Mg₃Zn₃S₄Te₂ in P3m1, As replacing S (AsS) (site 2 of 4), on 1 of 12 sublattice sites | SOGGA (remark: doubtful) | energy of substitution 1.58 eV